Simulation summary

r2SCAN+rVV10 gives AsTeS3 [P21/c] a density of 3.75 g/cm^3. r2SCAN+rVV10 gives Li₃P₁₁ [Cm, monoclinic] a density of 2.11 g/cm^3, an energy relative to the most stable decomposition products of -9 meV atom⁻¹ and a cohesion energy of 3.45 eV per atom. r2SCAN+rVV10 gives MoNb₂Se₃Te₃ [P3m1, trigonal] a density of 6.866 g/cm^3, an average distance from each atom to its closest neighbor of 2.670 angstrom, an a of 3.538 angstrom, a c lattice constant of 20.11 angstrom and an average distance from the Nb site to its 6 nearest neighbors of 2.653 angstrom. r2SCAN predicts that Ca₁₀Sc₂N₇ [P3̄m1, trigonal] has a density of 2.50 g/cm^3, an energy relative to the most stable decomposition products of 66 meV atom⁻¹, a cohesion energy of 4.39 eV per atom and a total density of states (TDOS) at EF of 0.19 per eV per atom. r2SCAN predicts that La₅Zr₃N₈ [R3̄m, rhombohedral] has a density of 7.21 g/cm^3, an energy relative to the most stable decomposition products of 55 meV atom⁻¹, a cohesion energy of 6.34 eV per atom and a total density of states (TDOS) at EF of 0.26 per eV per atom. r2SCAN gives V₃CrMn [Cmcm, orthorhombic] a density of 6.89 g/cm^3. r2SCAN+rVV10 gives Hg₂In₈SnSe₃S₁₃ [R3m, rhombohedral] a density of 5.44 g/cm^3 and an energy relative to the most stable decomposition products of 6 meV atom⁻¹. r2SCAN predicts that Ti₆Mn₆Fe₃Ga₂Si [P3̄m1, trigonal] has a density of 6.33 g/cm^3, a cohesion energy of 4.28 eV per atom and a total density of states (TDOS) at EF of 0.67 per eV per atom. r2SCAN+rVV10 predicts that Sn₂SiTe₆ [C2/c, monoclinic] has a density of 5.24 g/cm^3, an energy relative to the most stable decomposition products of 97 meV atom⁻¹ and a cohesion energy of 3.05 eV per atom. r2SCAN+rVV10 predicts that MgMoTeO6 [P21212] has a density of 4.92 g/cm^3, an energy relative to the most stable decomposition products of -1 meV atom⁻¹ and a cohesion energy of 5.08 eV per atom. r2SCAN+rVV10 gives (SF₆)(F₂) [C2/m, monoclinic] a density of 2.66 g/cm^3, an energy relative to the most stable decomposition products of 9 meV atom⁻¹ and a cohesion energy of 2.67 eV per atom. BEEF-vdW gives L21 Cu₂HfAl a density of 9.12 g/cm^3, an energy relative to the most stable decomposition products of 0 meV atom⁻¹ and a total density of states (TDOS) at EF of 0.32 per eV per atom. r2SCAN predicts that MgHfO₃ [R3̄, rhombohedral] has a density of 7.27 g/cm^3, an energy relative to the most stable decomposition products of 56 meV atom⁻¹ and a cohesion energy of 6.73 eV per atom. r2SCAN predicts that Ca2BiF [Cmcm] has a density of 5.08 g/cm^3, an energy relative to the most stable decomposition products of 7 meV atom⁻¹ and a cohesion energy of 4.09 eV per atom. r2SCAN+rVV10 gives Th₃Sn₂N₂ [C2/m, monoclinic] a density of 9.25 g/cm^3, an energy relative to the most stable decomposition products of -43 meV atom⁻¹, a cohesion energy of 6.45 eV per atom and a total density of states (TDOS) at EF of 0.16 per eV per atom. r2SCAN predicts that Y₄Al₄O₁₁ [P1, triclinic] has a density of 5.23 g/cm^3, an energy relative to the most stable decomposition products of 82 meV atom⁻¹ and a cohesion energy of 6.72 eV per atom.